First-principles data

SevenNet-l3i5 (machine-learned potential) run on MgNb2O6 (magnesium niobate) [P-31m, #162] finished: Hill shear modulus = 55.19 GPa, Young's modulus (Voigt–Reuss–Hill average) = 142.8 GPa, elastic stiffness constant C11 = 258.8 GPa, elastic stiffness constant C12 = 124.5 GPa, elastic stiffness constant C13 = 56.49 GPa, elastic stiffness constant C33 = 134.0 GPa
DFT-PBEsol run on Na2YAgBr6 [R3, #146] finished: Hill shear modulus = 5.29 GPa, Young's modulus (Voigt–Reuss–Hill average) = 13.78 GPa, elastic stiffness constant C11 = 24.37 GPa, elastic stiffness constant C12 = 10.67 GPa, elastic stiffness constant C13 = 6.00 GPa, elastic stiffness constant C33 = 15.57 GPa
MACE-MPA-0 (machine-learned potential) run on SnSi4O9 [C2, #5] finished: Hill shear modulus = 55.06 GPa, Young's modulus (Voigt–Reuss–Hill average) = 141.6 GPa, ν (Hill average) = 0.286, polycrystalline longitudinal sound velocity = 6.887 km/s, vt (polycrystal) = 3.769 km/s, Debye temperature from elastic constants = 554.7 K
PET-OMat-S (machine-learned potential) run on W2ZrPd4Ge2Si2 [Immm, #71] finished: Hill shear modulus = 58.46 GPa, Young's modulus (Voigt–Reuss–Hill average) = 157.9 GPa, ν (Hill average) = 0.350, polycrystalline longitudinal sound velocity = 4.936 km/s, vt (polycrystal) = 2.369 km/s, Debye temperature from elastic constants = 316.5 K
MACE-MPA-0+D3(BJ) (machine-learned potential) run on NaLa2TaO6 [R3, #146] finished: Hill shear modulus = 45.28 GPa, Young's modulus (Voigt–Reuss–Hill average) = 111.9 GPa, elastic stiffness constant C11 = 175.6 GPa, elastic stiffness constant C12 = 78.34 GPa, elastic stiffness constant C13 = 29.73 GPa, elastic stiffness constant C33 = 79.23 GPa
DFT-PBEsol run on BaAs2Bi [C2/m, #12] finished: Hill shear modulus = 14.77 GPa, Young's modulus (Voigt–Reuss–Hill average) = 38.48 GPa, ν (Hill average) = 0.302, polycrystalline longitudinal sound velocity = 2.756 km/s, vt (polycrystal) = 1.466 km/s, Debye temperature from elastic constants = 157.0 K
PET-OMat-S (machine-learned potential) run on TiFeNiAl [F-43m, #216] finished: Hill shear modulus = 58.19 GPa, Young's modulus (Voigt–Reuss–Hill average) = 156.4 GPa, elastic stiffness constant C11 = 199.2 GPa, elastic stiffness constant C12 = 150.9 GPa, elastic stiffness constant C44 = 103.3 GPa, ν (Hill average) = 0.344
SevenNet-l3i5 (machine-learned potential) run on Co2MgAl [I4/mmm, #139] finished: Hill shear modulus = 65.72 GPa, Young's modulus (Voigt–Reuss–Hill average) = 171.8 GPa, ν (Hill average) = 0.307, polycrystalline longitudinal sound velocity = 6.426 km/s, vt (polycrystal) = 3.391 km/s, Debye temperature from elastic constants = 489.1 K
PET-OMat-S (machine-learned potential) run on Ba2Sr2Bi2S [I4/mmm] finished: Hill shear modulus = 17.50 GPa, Young's modulus (Voigt–Reuss–Hill average) = 43.64 GPa, elastic stiffness constant C11 = 70.63 GPa, elastic stiffness constant C12 = 6.27 GPa, elastic stiffness constant C13 = 10.58 GPa, elastic stiffness constant C33 = 62.48 GPa
MACE-MPA-0 (machine-learned potential) run on NbNi4 [I4/m] finished: Hill shear modulus = 84.22 GPa, Young's modulus (Voigt–Reuss–Hill average) = 222.6 GPa, elastic stiffness constant C11 = 291.0 GPa, elastic stiffness constant C12 = 153.8 GPa, elastic stiffness constant C13 = 172.1 GPa, elastic stiffness constant C33 = 293.9 GPa
PET-OMAD-S (machine-learned potential) run on Al (aluminum) [Fm-3m, #225] finished: Hill shear modulus = 37.25 GPa, Young's modulus (Voigt–Reuss–Hill average) = 96.99 GPa, elastic stiffness constant C11 = 122.0 GPa, elastic stiffness constant C12 = 61.32 GPa, elastic stiffness constant C44 = 42.71 GPa, maximum phonon frequency at Γ (simulation cell) = 310.8 cm⁻¹; vs expt.: shear modulus = 26 GPa (bulk), Young's modulus = 70 GPa (thin rod), C11 = 108 GPa (fcc, single crystal, 298 K), C12 = 61.3 GPa (cubic, single crystal, 298 K), C44 = 28.5 GPa (single crystal, 293 K, ultrasonic)
DFT-PBEsol run on Cs2PbZn2Te4 [C2/m, #12] finished: Hill shear modulus = 13.20 GPa, Young's modulus (Voigt–Reuss–Hill average) = 33.09 GPa, ν (Hill average) = 0.253, polycrystalline longitudinal sound velocity = 2.619 km/s, vt (polycrystal) = 1.505 km/s
PET-MAD-S 1.6 (machine-learned potential) run on CaRh3Sn2 [P6/mmm, #191] finished: Hill shear modulus = 62.96 GPa, Young's modulus (Voigt–Reuss–Hill average) = 159.4 GPa, elastic stiffness constant C11 = 164.3 GPa, elastic stiffness constant C12 = 51.75 GPa, elastic stiffness constant C13 = 93.03 GPa, elastic stiffness constant C33 = 274.9 GPa
MACE-MPA-0 (machine-learned potential) run on ErAgIn [P-62m, #189] finished: Hill shear modulus = 34.69 GPa, Young's modulus (Voigt–Reuss–Hill average) = 88.29 GPa, elastic stiffness constant C11 = 118.0 GPa, elastic stiffness constant C12 = 43.28 GPa, elastic stiffness constant C13 = 45.82 GPa, elastic stiffness constant C33 = 83.67 GPa
hybrid DFT (HSE06) run on Cs2CaZn2Se4 [C2/m, #12] finished: Hill shear modulus = 15.66 GPa, Young's modulus (Voigt–Reuss–Hill average) = 39.00 GPa, ν (Hill average) = 0.245, polycrystalline longitudinal sound velocity = 3.181 km/s, vt (polycrystal) = 1.848 km/s, Debye temperature from elastic constants = 195.9 K
MACE-MPA-0 (machine-learned potential) run on Ir4Mn [R-3m, #166] (remark: not the ground state) finished: Hill shear modulus = 159.4 GPa, Young's modulus (Voigt–Reuss–Hill average) = 406.8 GPa, elastic stiffness constant C11 = 544.8 GPa, elastic stiffness constant C12 = 193.5 GPa, elastic stiffness constant C13 = 175.4 GPa, elastic stiffness constant C33 = 551.2 GPa
DFT (r2SCAN) run on RbAg3Te2 [C2/m, #12] finished: Hill shear modulus = 7.56 GPa, Young's modulus (Voigt–Reuss–Hill average) = 18.98 GPa, ν (Hill average) = 0.256, polycrystalline longitudinal sound velocity = 2.141 km/s, vt (polycrystal) = 1.226 km/s, Debye temperature from elastic constants = 122.2 K
BEEF-vdW run on LiSr2AgSb2 [P-6m2, #187] finished: Hill shear modulus = 25.61 GPa, Young's modulus (Voigt–Reuss–Hill average) = 61.79 GPa, elastic stiffness constant C11 = 86.07 GPa, elastic stiffness constant C12 = 24.87 GPa, elastic stiffness constant C13 = 16.35 GPa
MACE-MPA-0 (machine-learned potential) run on Mg2GeS4 [P-3m1, #164] finished: Hill shear modulus = 24.15 GPa, Young's modulus (Voigt–Reuss–Hill average) = 63.06 GPa, elastic stiffness constant C11 = 78.95 GPa, elastic stiffness constant C12 = 40.95 GPa, elastic stiffness constant C13 = 31.04 GPa, elastic stiffness constant C33 = 129.7 GPa
SevenNet-0 (machine-learned potential) run on In2GaAlO6 [Cm, #8] finished: Hill shear modulus = 35.91 GPa, Young's modulus (Voigt–Reuss–Hill average) = 96.91 GPa, ν (Hill average) = 0.349, polycrystalline longitudinal sound velocity = 5.222 km/s, vt (polycrystal) = 2.512 km/s, Debye temperature from elastic constants = 364.0 K
PET-OMAD-S+D3(BJ) (machine-learned potential) run on BiSbS2Te [Cm, #8] finished: Hill shear modulus = 21.36 GPa, Young's modulus (Voigt–Reuss–Hill average) = 55.66 GPa, maximum phonon frequency at Γ (simulation cell) = 249.5 cm⁻¹, ν (Hill average) = 0.303
PET-OMat-S (machine-learned potential) run on Ga3Al2P2Sb3 [R3m, #160] finished: Hill shear modulus = 31.68 GPa, Young's modulus (Voigt–Reuss–Hill average) = 79.54 GPa, elastic stiffness constant C11 = 100.3 GPa, elastic stiffness constant C12 = 33.95 GPa, elastic stiffness constant C13 = 26.35 GPa, elastic stiffness constant C33 = 114.1 GPa
EAM (force field) run on Co3Pt6Cu2Ni [C2/m, #12] finished: Hill shear modulus = 59.40 GPa, Young's modulus (Voigt–Reuss–Hill average) = 163.1 GPa, maximum phonon frequency at Γ (simulation cell) = 250.6 cm⁻¹, ΔE_mix vs. R-3m CoPt2Cu and R-3m CoPt2Ni = 1.097 meV/atom, ν (Hill average) = 0.373, polycrystalline longitudinal sound velocity = 4.216 km/s
PET-OMat-S (machine-learned potential) run on Ni2AgCu2 [I4mm, #107] finished: Hill shear modulus = 49.71 GPa, Young's modulus (Voigt–Reuss–Hill average) = 133.8 GPa, elastic stiffness constant C11 = 219.4 GPa, elastic stiffness constant C12 = 86.64 GPa, elastic stiffness constant C13 = 130.8 GPa, elastic stiffness constant C33 = 162.0 GPa
DFT-PBEsol run on MgCuN [P42/mmc, #131] finished: Hill shear modulus = 59.81 GPa, Young's modulus (Voigt–Reuss–Hill average) = 154.5 GPa, elastic stiffness constant C11 = 355.4 GPa, elastic stiffness constant C12 = 75.85 GPa, elastic stiffness constant C13 = 44.42 GPa, elastic stiffness constant C33 = 160.5 GPa
MACE-MPA-0 (machine-learned potential) run on Ni4Ag4Ge [I4/mmm, #139] finished: Hill shear modulus = 36.69 GPa, Young's modulus (Voigt–Reuss–Hill average) = 99.15 GPa, elastic stiffness constant C11 = 158.1 GPa, elastic stiffness constant C12 = 67.35 GPa, elastic stiffness constant C13 = 101.2 GPa, elastic stiffness constant C33 = 148.6 GPa
PET-OMAD-S (machine-learned potential) run on Mg15Rh3CuHg2 [C2/m, #12] finished: Hill shear modulus = 24.31 GPa, Young's modulus (Voigt–Reuss–Hill average) = 63.59 GPa, maximum phonon frequency at Γ (simulation cell) = 321.5 cm⁻¹, ΔE_mix vs. P4/mmm Mg5RhCu and P4/mmm Mg5RhHg = 0.919 meV/atom, ν (Hill average) = 0.308, polycrystalline longitudinal sound velocity = 4.356 km/s
MACE-MPA-0 (machine-learned potential) run on Hf3InO [Cmcm] finished: Hill shear modulus = 58.67 GPa, Young's modulus (Voigt–Reuss–Hill average) = 154.1 GPa, ν (Hill average) = 0.313, polycrystalline longitudinal sound velocity = 4.138 km/s, vt (polycrystal) = 2.160 km/s, Debye temperature from elastic constants = 276.6 K
DFT (r2SCAN) run on AuPO4 [C2/c] finished: Hill shear modulus = 18.61 GPa, Young's modulus (Voigt–Reuss–Hill average) = 46.99 GPa, ν (Hill average) = 0.263, polycrystalline longitudinal sound velocity = 3.175 km/s, vt (polycrystal) = 1.801 km/s
DFT (r2SCAN) run on ScInSe2 [P-3m1, #164], on the lattice of ScInTe2 finished: Hill shear modulus = 11.36 GPa, Young's modulus (Voigt–Reuss–Hill average) = 28.20 GPa, elastic stiffness constant C11 = 45.68 GPa, elastic stiffness constant C12 = 8.00 GPa, elastic stiffness constant C13 = 3.17 GPa
SevenNet-l3i5 (machine-learned potential) run on SrPdF6 [R-3, #148] finished: Hill shear modulus = 9.46 GPa, Young's modulus (Voigt–Reuss–Hill average) = 24.75 GPa, elastic stiffness constant C11 = 31.51 GPa, elastic stiffness constant C12 = 9.73 GPa, elastic stiffness constant C13 = 19.21 GPa, elastic stiffness constant C33 = 43.06 GPa
PET-OMat-S (machine-learned potential) run on Ti3Co2IrAl6 [Cmmm, #65] finished: Hill shear modulus = 81.42 GPa, Young's modulus (Voigt–Reuss–Hill average) = 203.1 GPa, maximum phonon frequency at Γ (simulation cell) = 370.1 cm⁻¹, ΔE_mix vs. P4/mmm TiCoAl2 and P4/mmm TiIrAl2 = 3.147 meV/atom, ν (Hill average) = 0.247, polycrystalline longitudinal sound velocity = 6.393 km/s